Calculated properties

tetragonal ScMn2GaGe (I4mm), double counting: fixed, kelvin: 600 by r²SCAN+DMFT at 600 K with a fixed double counting => magnetic ions' share of the states at the poorer edge of the gap by DMFT, taken as 0 if there is no gap or a wide band sets it 0.00 %
LaCoC2 (P4/nmm) by r²SCAN => reflectance at 589 nm 53.14 %, refractive index at 589 nm 2.827, extinction coefficient at 589 nm 3.080, refractive index at 193 nm 1.974, extinction coefficient at 193 nm 1.551
CaLu2O4 (Pnma), Cl on O's site, site 4c at 0.08 0.25 0.58, in the growth that favours it most by r²SCAN with HSE06 band edges (remark: further charges may be stable) => formation energy with Fermi level at valence band top (charge +1) -2.17 eV
orthorhombic cobalt monoboride (Pnma), biaxially strained by +0.8% in the (001) plane by MACE-MPA-0 (machine-learned potential) => energy relative to the unstrained cell 1.453 meV/atom, mean in-plane stress, positive in tension 3.721 GPa
orthorhombic Tl3Al2(PO4)3 (Pnma) by r²SCAN => nearest neighbours (P–O) 1.52 Å, nearest neighbours (Al–O) 1.79 Å, nearest neighbours (Tl–O) 2.74 Å
SbSe2 (C2/m) by diffusion Monte Carlo on cohesion (with LDA's fixed nodes, against r²SCAN) => correction by diffusion Monte Carlo to the cohesive energy 0.02 eV per atom
orthorhombic ScTiGe4 (Amm2) by anisotropic Eliashberg theory in r²SCAN => superconducting temperature by anisotropic Eliashberg theory in r2SCAN, with any correction for spin-orbit coupling 0.0 K
tetragonal Pt6InBi (P4/mmm) by r²SCAN => permittivity at 633 nm (ε1) 3.2, permittivity at 633 nm (ε2) 39
Sr2PtCu (R3m) by r²SCAN+rVV10 => permittivity at 633 nm (ε1) -2.6, permittivity at 633 nm (ε2) 6.3
HfGa2Al (I-4m2) by r²SCAN => bulk modulus 116 GPa
tetragonal Y2ScGaO (P4/mmm) by r²SCAN => resistivity times mean free path along worst axis 14.2 ×10⁻¹⁶ Ω m²
Sc6CN2 (C2/m) by r²SCAN => colour CIELAB (L*) 65, colour CIELAB (a*) 9, colour CIELAB (b*) 14, colour CIELAB (C*) 16
tetragonal Zn3Sn3As2P4 (I-42d) by r²SCAN+rVV10 => volume 23.2 Å³ per atom
TiAgGa (P63/mmc), +1.5% biaxial strain in the (0001) plane by r²SCAN => density of states within about 0.2 eV of the Fermi level 0.857 states/eV per atom, mean in-plane stress, positive in tension 3.821 GPa
hexagonal RbGd3F10 (P6_3mc) by r²SCAN => highest phonon frequency 524 cm-1, mean phonon frequency 230 cm-1, Debye temperature of the mean phonon frequency 441 K, widest phonon gap 22 cm-1, zero point energy 42.8 meV/atom, isochoric specific heat at 298 K 0.414 J/(g K)
half-Heusler LaPdBi by r²SCAN+rVV10 and r²SCAN (remark: signs depend on the cell's orientation) => piezoelectric strain coefficient (d14) 5.9 pC/N